Computed values

r2SCAN meta-GGA run on CaCdSnF6 (space group P312) finished: m_h (∥ ab) = 1.6 m_e, effective mass of holes in the c direction = 2.2 m_e
r²SCAN+rVV10 run on RbK2TeF (space group P4/mmm) finished: m_h (∥ ab) = 0.84 m_e, effective mass of holes in the c direction = 5.5 m_e
r2SCAN meta-GGA run on EuGeSbO6 (space group P312) finished: m_h (∥ ab) = 4.1 m_e, effective mass of holes in the c direction = 3.9 m_e
r2SCAN meta-GGA run on IrF3 (space group R-3c) finished: m_h (∥ ab) = 2.8 m_e, effective mass of holes in the c direction = 2.4 m_e
r²SCAN+U run on KCr(SO4)2 (space group P-3) finished: m_h (∥ ab) = 11 m_e, effective mass of holes in the c direction = 14 m_e
r²SCAN+U run on MgInMoO4 (space group Imma) finished: m_h* (∥ b) = 2.4 m_e, effective mass of holes in the c direction = 13 m_e, a-axis hole effective mass = 16 m_e
r²SCAN+rVV10 run on C20H16Br2CuN8O8 (space group P-1) finished: m*_h (∥ [10−1]) = 2.0 m_e, effective mass of holes in a direction inclined at 20° to [101] = 26 m_e
r²SCAN+rVV10 run on C24H26N4O6S2 (space group P-1) finished: m_h* (∥ b) = 0.74 m_e
r²SCAN+U run on Na3LiNiRuO6 (space group C2) finished: m_h* (∥ b) = 6.3 m_e, hole mass 3° off the a-axis = 7.1 m_e, m* of holes at 3° from the normal to (001) = 21 m_e
r²SCAN+rVV10 run on C24H20Cl2O2 (space group P-1) finished: hole mass 8° off the a-axis = 3.0 m_e, effective mass of holes in a direction inclined at 14° to [011] = 8.4 m_e, effective mass of holes in a direction inclined at 14° to [11−1] = 21 m_e
r²SCAN+U run on Mg2FeRuO6 (space group R3) finished: m_h (∥ ab) = 3.3 m_e, effective mass of holes in the c direction = 3.5 m_e
r2SCAN meta-GGA run on Cs2ThMo3O12 (space group Pnnm) finished: m_h* (∥ b) = 23 m_e, a-axis hole effective mass = 29 m_e
r²SCAN+rVV10 run on Rb5Au2OCl (space group Immm) finished: a-axis hole effective mass = 0.44 m_e
r²SCAN+rVV10 run on CsCuHfSe2S (space group Cmcm) finished: a-axis hole effective mass = 0.26 m_e, effective mass of holes in the c direction = 0.85 m_e, m_h* (∥ b) = 12 m_e
r2SCAN meta-GGA run on 19H-SiC (space group P3m1) finished: m_h (∥ ab) = 1.2 m_e, effective mass of holes in the c direction = 3.4 m_e; vs expt.: SiC (4H, P63mc): hole mass = 0.66 m_e (in the basal plane, uppermost valence band, optically detected cyclotron resonance); SiC (6H, P63mc): hole mass = 1.85 m_e (along c, 298 K)
r²SCAN+rVV10 run on K3Sm3NpS8 (space group R-3m) finished: m_h (∥ ab) = 5.9 m_e
r²SCAN+U run on CaV2(P2O7)2 (space group P-1) finished: m*_h (∥ [1−1−1]) = 6.0 m_e, effective mass of holes in a direction inclined at 20° to [110] = 29 m_e, effective mass of holes in a direction inclined at 25° to [1−11] = 42 m_e
r²SCAN+rVV10 run on C14H16N2O4 (space group Pc) finished: m_h* (∥ b) = 8.1 m_e
r²SCAN+U run on Mn(PO4)F (space group P-1) finished: effective mass of holes at 25° to the ac-plane normal = 2.0 m_e, effective mass of holes in a direction inclined at 8° to [11−1] = 3.8 m_e, m_h* (19° from a*) = 13 m_e
r2SCAN meta-GGA run on CdTeF6 (space group R-3) finished: m_h (∥ ab) = 1.9 m_e, effective mass of holes in the c direction = 1.4 m_e
r2SCAN meta-GGA run on AgPdTi2F11 (space group C2/m) finished: m_h* (∥ b) = 1.7 m_e
r2SCAN meta-GGA run on Na3AlCr2Se6 (space group C2/m) finished: m_h* (∥ b) = 0.85 m_e, a-axis hole effective mass = 0.86 m_e, hole effective mass perpendicular to the ab plane = 8.3 m_e
r2SCAN meta-GGA run on Rb2Sn(PO4)2 (space group P-3) finished: m_h (∥ ab) = 10 m_e
r²SCAN+rVV10 run on C24H12B2N4S4 (space group P-1) finished: m*_h (∥ [1−10]) = 0.83 m_e, effective mass of holes in a direction inclined at 12° to [110] = 24 m_e